formula & space group & system & theory & remark & result \\
\hline
V12Fe3Co & Pmmm & - & DFT-r2SCAN & - & V 3d projected DOS at the Fermi level (states/eV per V atom) 0.65; Fe 3d projected DOS at the Fermi level (states/eV per Fe atom) 0.65; Co 3d projected DOS at the Fermi level (states/eV per Co atom) 0.54 \\
Sr3Zn4Ga4 & Immm & - & DFT-r2SCAN & - & Sr 4d projected DOS at the Fermi level (states/eV per Sr atom) 0.51; Zn 3d projected DOS at the Fermi level (states/eV per Zn atom) 0.013; Ga 4s projected DOS at the Fermi level (states/eV per Ga atom) 0.026; Ga 4p projected DOS at the Fermi level (states/eV per Ga atom) 0.66 \\
Y2SeS2 & Immm & at 300 K & r²SCAN+rVV10 & - & median speed of heat-carrying phonons along the lowest-κ direction 1.9 km/s; median τph (heat carriers, lowest-κ direction) 28 ps \\
SrAl2O4 & P2_1/m & - & DFT-r2SCAN & - & r2SCAN-BTE phonon thermal conductivity at 300 K, maximised over all directions 20.57 W/(m K) \\
P63/mmc Be(0001) on P-6m2 InSe(0001) & - & - & r²SCAN+rVV10 & - & shortest nearest-neighbour distance across the interface 3.25 Å; potential step due to the interface dipole 0.17 eV \\
KNa3C4N4 & Fmm2 & - & DFT-PBEsol & - & directional harmonic mean hole mass ⟨1/mh*⟩⁻¹ 3.925 m0; highest Gamma-point phonon wavenumber of the calculated cell 2103 1/cm \\
HfZr6Al & P4/mmm & - & DFT-r2SCAN & - & bare intraband plasma frequency ħω_p 3.32 eV; lowest principal unscreened plasma frequency 2.79 eV; ħω of the lowest plasmon 16.21 eV; Q_LSP (−ε′/ε″) at 633 nm 0.42; solar absorptivity of the opaque material 36 %; visible light transmittance of a 10 nm film 24 % \\
ScTaN2 & P63/mmc & - & DFT-PBEsol & - & E_f -1.84 eV/atom \\
SrIr4In8 & I4/mmm & - & DFT-r2SCAN & - & bare intraband plasma frequency ħω_p 4.18 eV; lowest principal unscreened plasma frequency 3.36 eV; ħω of the lowest plasmon 12.94 eV; Q_LSP (−ε′/ε″) at 633 nm 0.23; solar absorptivity of the opaque material 41 %; visible light transmittance of a 10 nm film 43 % \\
Ti3Ni4Sb4 & I-42m & holes & r²SCAN+SOC & The undoped crystal's own electrons and holes change the coefficient by 10 μV/K or more up to 10¹⁸ per cm³ at 600 K and up to 10²⁰ at 900 K, and the second set's often at heavier doping and lower temperature too. Those values, of which some even have their sign reversed, hang on the gap, and on giving electrons and holes the same relaxation time. HSE06 gives these bands a gap of 0.81 eV & peak relaxation-time-normalized power factor at 300 K 22 ×10¹⁰ W/(m K² s); peak relaxation-time-normalized power factor at 600 K 48 ×10¹⁰ W/(m K² s); peak relaxation-time-normalized power factor at 900 K 58 ×10¹⁰ W/(m K² s) \\
Hg4CdSe2Te3 & Imm2 & -0.5% biaxial strain in the (010) plane & DFT-r2SCAN & - & E_strain 0.348 meV atom⁻¹; mean in-plane normal stress in the tension-positive convention -0.341 GPa \\
KPd5Sb3 & Cmcm & - & DFT-r2SCAN & - & average volume per atom 21.4 Å3/atom \\